First-principles data

We ran r2SCAN+SOC on Mo5N3W [P3m1] and found that its unit cell volume is 107.7 Å³ and its number of atoms in the cell is 9.

When CoGeV [Pnma] is calculated with MACE-MPA-0 (machine-learned potential), the unit-cell volume (Z = 4) is 155.6 Å³ and the volume per atom is 12.97 Å³.

We ran r²SCAN on NaCrSe2 [R-3m] and found that its unit cell volume (hexagonal axes) is 248.6 Å³ and its number of atoms in the cell is 12.

We ran r²SCAN on As4Ca4Hf [P212121] and found that its volume of the unit cell (36 atoms) is 924.5 Å³.

We ran r²SCAN on As6Mn11Pb2 [P-3m1] and found that its volume of the unit cell is 364.2 Å³ and its number of atoms in the cell is 19.

We ran HSEsol on K2BeAs2 [C2/c] and found that its unit cell volume (20 atoms) is 517.8 Å³.

We ran r²SCAN on La3N3O4Si2 [I-4m2] and found that its cell volume is 285.4 Å³, its number of atoms in the cell is 24 and its volume per atom is 11.89 Å³.

When Cu5La [F-43m] is calculated with r2SCAN+SOC, the volume of the conventional unit cell is 364.1 Å³ and the number of formula units Z is 4.

When AgAlGa4Se8 [P-42m] is calculated with MS2, the unit cell volume (Z = 1) is 349.6 Å³.

We ran r²SCAN on O9Sc5Sr2 [C2/m] and found that its unit cell volume (32 atoms) is 397.4 Å³.

When Er2NiSb2 [P4/nmm] is calculated with r²SCAN, the volume of the conventional unit cell (10 atoms) is 238.3 Å³.

When CrOF2 [C2/c] is calculated with GGA-PBEsol, the volume of the unit cell (Z = 4) is 177.4 Å³.

We ran r2SCAN-L on Mg2GeSi [Amm2] and found that its unit cell volume is 151.1 Å³ and its number of formula units Z is 2.

When BaMg2O3 [Immm] is calculated with PET-OMAD-S (machine-learned potential), the cell volume V (12 atoms) is 158.3 Å³.

When AuIn15O24 [C2] is calculated with HSE, the unit cell volume (80 atoms) is 1048 Å³ and the volume per atom is 13.10 Å³.

We ran PET-OMat-S+D3(BJ) (machine-learned potential) on AlIn3Br12 [C2] and found that its volume of the unit cell is 975.9 Å³ and its number of formula units Z is 2.